When SiC (space group R3m) is calculated with DFT (PBEsol), the unit cell volume (hexagonal axes, Z = 12) is 251.5 Å³.
We ran vdW-DF-cx on Ta(SeO3)F3 (space group P3) and found that its volume of the conventional unit cell (Z = 1) is 117.3 Å³ and its volume per atom is 14.66 Å³.
When KAg3F6 (space group Cmmm) is calculated with DFT (PBEsol), the volume of the unit cell is 325.7 Å³ and the number of atoms in the cell is 20.
We ran DFT (PBEsol) on Nb2Co3Ga2 (space group R3m) and found that its unit-cell volume (hexagonal axes) is 287.5 Å³, its number of atoms in the cell is 21 and its volume per atom is 13.69 Å³.
When LaNi2Si (space group R-3m) is calculated with DFT (PBEsol), the volume of the conventional unit cell (hexagonal axes, 12 atoms) is 203.2 Å³.
We ran MACE-MPA-0 (machine-learned potential) on Na3ScCl6 (space group R-3) and found that its volume of the unit cell (hexagonal axes, 30 atoms) is 780.2 Å³ and its volume per atom is 26.01 Å³.
When MgCrO4 (space group Cmcm) is calculated with PET-OMAD-S (machine-learned potential), the cell volume V (Z = 4) is 290.8 Å³ and the volume per atom is 12.12 Å³.
We ran r2SCAN+rVV10 on LaYAg2Bi4 (space group P4mm) and found that its volume of the unit cell is 215.8 Å³, its number of atoms in the cell is 8 and its volume per atom is 26.98 Å³.
When TaSbS5 (space group I4mm) is calculated with DFT (PBEsol), the volume of the conventional unit cell is 459.4 Å³, the number of formula units Z is 2 and the volume per atom is 32.82 Å³.
We ran r2SCAN+rVV10 on SnTe (space group Pnma) and found that its unit-cell volume is 259.1 Å³ and its number of formula units Z is 4.
We ran r2SCAN meta-GGA on ZrCl4 (space group P2/c) and found that its volume of the conventional unit cell is 294.6 Å³ and its number of atoms in the cell is 10.
We ran MACE-MPA-0 (machine-learned potential) on Ag2ScAlSTe3 (space group P1) and found that its cell volume V (8 atoms) is 244.2 Å³.
We ran HSE06 hybrid DFT on scheelite-type AgReO4 and found that its volume of the unit cell (24 atoms) is 357.4 Å³.
We ran DFT-LDA on CoOBr (space group Pmmn) and found that its cell volume is 88.18 Å³ and its number of atoms in the cell is 6.
We ran r2SCAN meta-GGA on Zr2GaC (space group P63/mmc) and found that its unit cell volume is 136.1 Å³, its number of formula units Z is 2 and its volume per atom is 17.01 Å³.
When W2MoB6 (space group Cmcm) is calculated with r2SCAN meta-GGA, the cell volume (36 atoms) is 343.1 Å³ and the volume per atom is 9.530 Å³.
We ran HSE06 hybrid DFT on Cu2ZnGeS4 (space group Aem2) and found that its cell volume V (Z = 4) is 604.7 Å³ and its volume per atom is 18.90 Å³.
When V3CrMoAl (space group I4/mmm) is calculated with DFT (PBEsol), the cell volume is 321.1 Å³ and the number of formula units Z is 4.
We ran DFT (PBE) on Mn3GaN (space group Pm-3m) and found that its cell volume (5 atoms) is 54.21 Å³.
We ran r2SCAN meta-GGA on Hf3TiNi2 (space group Fd-3m) and found that its cell volume V is 1629 Å³ and its number of formula units Z is 16.
We ran DFT (PBE) on cubic Rb2S and found that its volume of the conventional unit cell is 483.9 Å³, its number of atoms in the cell is 12 and its volume per atom is 40.32 Å³.
We ran DFT (PBE) on K5AuAs2 (space group P63/mmc) and found that its conventional cell volume (Z = 2) is 567.4 Å³.
When 1T-TiSe2 is calculated with r2SCAN+D4, the conventional cell volume is 66.99 Å³, the number of atoms in the cell is 3 and the volume per atom is 22.33 Å³.
When LaZrSbO6 (space group P312) is calculated with r2SCAN meta-GGA, the cell volume is 130.8 Å³ and the number of atoms in the cell is 9.
When Y4OS3 (space group Cmmm) is calculated with DFT (PBEsol), the cell volume (Z = 2) is 298.9 Å³ and the volume per atom is 18.68 Å³.
We ran PET-MAD-S 1.6 (machine-learned potential) on MoWO6 (space group P4mm) and found that its volume of the conventional unit cell (8 atoms) is 112.5 Å³ and its volume per atom is 14.06 Å³.
When AlB4N3As2 (space group Cm) is calculated with GFN1-xTB (tight binding) (remark: doubtful: it relaxed to a cell whose proportions differ from the given one's by over 8%), the unit cell volume (Z = 2) is 243.7 Å³ and the volume per atom is 12.19 Å³.
When AlIn3N4 (space group P-43m) is calculated with PET-OMat-S (machine-learned potential), the volume of the conventional unit cell (8 atoms) is 116.3 Å³.
We ran HSEsol on ScNbN2 (space group P63/mmc) and found that its unit cell volume (Z = 2) is 83.60 Å³.
When NaPb2CeTe4 (space group P2/m) is calculated with r2SCAN+rVV10, the volume of the conventional unit cell is 270.5 Å³, the number of atoms in the cell is 8 and the volume per atom is 33.81 Å³.
We ran r2SCAN meta-GGA on Ti6CdCu2 (space group Fmmm) and found that its cell volume V (Z = 4) is 583.5 Å³ and its volume per atom is 16.21 Å³.
We ran MACE-MPA-0 (machine-learned potential) on Th2InH4 (space group I4/mcm) and found that its conventional cell volume is 397.2 Å³ and its number of formula units Z is 4.